At the r2SCAN+rVV10 level, Tl5PaTe5 (C2/m) shows a volume of the unit cell (Z = 2) of 834.0 Å³.

At the DFT (PBEsol) level, Y4HfZrN6 (C2/m) shows a volume of the unit cell of 316.9 Å³ and a number of formula units Z of 2.